First-principles data

Crystal, Space group, Functional, Total magnetic moment [μB/formula unit]
La6O8(O2), C2/m, DFT (r2SCAN), 0.00
TlBaVO4, Pnma, r2SCAN+rVV10, 0.00